Calculated properties

When FeMn (No. 187) (P-6m2 order with 64% unlike pairs) is calculated with r2SCAN meta-GGA, the density of states within about 0.2 eV of the Fermi energy is 0.386 states/eV per atom, the spin polarisation near the Fermi level is -20.72 % and the maximum spin magnetic moment on a single atom is 3.707 μB.